Task: estimate the DFT (r2SCAN) result for electron self-trapping in In(SeO3)(OH) (P-1).
Answer: trapping energy 1.24 eV, level below conduction band 3.33 eV, distortion energy 2.09 eV and hopping barrier 0.95 eV

Q: What does DFT (r2SCAN) give for electron self-trapping in ZnBe3Se4 (P-43m) (remark: no self-trapped carrier was found)?
A: The trapping energy is 0.00 eV.

Task: estimate the DFT (r2SCAN) result for electron self-trapping in chekhovichite (Bi2Te2O5(TeO3)2).
Answer: trapping energy 0.90 eV, level below conduction band 2.83 eV, distortion energy 1.93 eV and hopping barrier 0.70 eV

Q: What does r2SCAN+rVV10 give for hole self-trapping in SrCaTeSe (R3m) (remark: no self-trapped carrier was found)?
A: The trapping energy is 0.00 eV.

Q: What does DFT (r2SCAN) give for a self-trapped electron in RbHfF5 (Cmce)?
A: The trapping energy is 1.10 eV, the level below conduction band is 2.64 eV, the distortion energy is 1.54 eV and the hopping barrier is 0.36 eV.

Task: estimate the DFT (r2SCAN) result for a self-trapped hole in Ba2SrWO6 (R-3).
Answer: trapping energy 0.90 eV, level above valence band 2.44 eV and distortion energy 1.54 eV

Q: What does DFT (r2SCAN) give for electron self-trapping in Cu2HgSiSe3S (Cm) (remark: no self-trapped carrier was found)?
A: The trapping energy is 0.00 eV.

Task: estimate the DFT (r2SCAN) result for a self-trapped hole in SrHfO3 (Pnma).
Answer: trapping energy 0.55 eV, level above valence band 1.60 eV, distortion energy 1.05 eV and hopping barrier 0.19 eV

Q: What does DFT (r2SCAN) give for a self-trapped hole in Ag3Sn2Si3P6 (I-43m) (remark: no self-trapped carrier was found)?
A: The trapping energy is 0.00 eV.

Task: estimate the DFT (r2SCAN) result for hole self-trapping in Mg2Ti3O8 (P63mc).
Answer: trapping energy 0.96 eV, level above valence band 2.30 eV and distortion energy 1.34 eV

Q: What does DFT (r2SCAN) give for a self-trapped electron in In3GaO6 (Ia-3) (remark: no self-trapped carrier was found)?
A: The trapping energy is 0.00 eV.

Q: What does DFT (r2SCAN) give for electron self-trapping in Mg3BN3 (P4/mmm) (remark: no self-trapped carrier was found)?
A: The trapping energy is 0.00 eV.

Q: What does DFT (r2SCAN) give for electron self-trapping in AgCuAl2S4 (I-42m) (remark: no self-trapped carrier was found)?
A: The trapping energy is 0.00 eV.

Q: What does DFT (r2SCAN) give for hole self-trapping in monoclinic ZnWO4?
A: The trapping energy is 0.41 eV, the level above valence band is 1.52 eV and the distortion energy is 1.11 eV.

Q: What does DFT (r2SCAN) give for hole self-trapping in BaCu2O2 (I41/amd) (remark: no self-trapped carrier was found)?
A: The trapping energy is 0.00 eV.

Task: estimate the r2SCAN+rVV10 result for electron self-trapping in C10H8N6Se2Zn (Cmce).
Answer: trapping energy 0.31 eV, level below conduction band 0.83 eV and distortion energy 0.52 eV

Q: What does DFT (r2SCAN) give for a self-trapped electron in La2MgTiO6 (P21/c)?
A: The trapping energy is 0.62 eV, the level below conduction band is 1.50 eV, the distortion energy is 0.88 eV and the hopping barrier is 0.27 eV.

Task: estimate the DFT (r2SCAN) result for a self-trapped electron in CaHfTi2O7 (P-1).
Answer: trapping energy 0.59 eV, level below conduction band 1.34 eV, distortion energy 0.75 eV and hopping barrier 0.29 eV

Q: What does DFT (r2SCAN) give for hole self-trapping in FeGa3 (P42/mnm) (remark: no self-trapped carrier was found)?
A: The trapping energy is 0.00 eV.

Task: estimate the DFT (r2SCAN) result for electron self-trapping in GaAl2As3 (Cc) (remark: no self-trapped carrier was found).
Answer: trapping energy 0.00 eV

Task: estimate the DFT (r2SCAN) result for a self-trapped electron in brannerite-type ZnV2O6 (C2/m).
Answer: trapping energy 0.42 eV, level below conduction band 1.19 eV, distortion energy 0.77 eV and hopping barrier 0.13 eV

Q: What does DFT (r2SCAN) give for hole self-trapping in NaCuZrS3 (Cmcm) (remark: no self-trapped carrier was found)?
A: The trapping energy is 0.00 eV.

Task: estimate the DFT (r2SCAN) result for electron self-trapping in Ba2Si3O8 (P21) (remark: no self-trapped carrier was found).
Answer: trapping energy 0.00 eV

Task: estimate the DFT (r2SCAN) result for electron self-trapping in CaAs2O6 (P-31m).
Answer: trapping energy 0.44 eV, level below conduction band 2.17 eV, distortion energy 1.73 eV and hopping barrier 0.44 eV

Task: estimate the DFT (r2SCAN) result for hole self-trapping in NaBS2O8 (P2/c).
Answer: trapping energy 1.14 eV, level above valence band 2.77 eV and distortion energy 1.63 eV

Q: What does DFT (r2SCAN) give for hole self-trapping in Ag2Mo2O7 (P-1)?
A: The trapping energy is 0.35 eV, the level above valence band is 0.90 eV, the distortion energy is 0.55 eV and the hopping barrier is 0.17 eV.

Task: estimate the DFT (r2SCAN) result for hole self-trapping in RbH2PO2 (Pnma).
Answer: trapping energy 0.76 eV, level above valence band 2.22 eV and distortion energy 1.46 eV

Task: estimate the DFT (r2SCAN) result for a self-trapped hole in ZnWN2 (P63/mmc) (remark: no self-trapped carrier was found).
Answer: trapping energy 0.00 eV

Task: estimate the r2SCAN+rVV10 result for a self-trapped electron in Cd3BeTe4 (I-42m) (remark: no self-trapped carrier was found).
Answer: trapping energy 0.00 eV

Task: estimate the DFT (r2SCAN) result for electron self-trapping in Ca3Ga2N4 (C2/c) (remark: no self-trapped carrier was found).
Answer: trapping energy 0.00 eV

Q: What does DFT (r2SCAN) give for a self-trapped hole in LiGaSi2O6 (C2/c) (remark: The perfect crystal gains by a distortion that a defect or a carrier set off in another calculation, so it is probably unstable at 0 K, and these numbers are for the undistorted form)?
A: The trapping energy is 1.00 eV, the level above valence band is 2.58 eV, the distortion energy is 1.58 eV and the hopping barrier is 0.47 eV.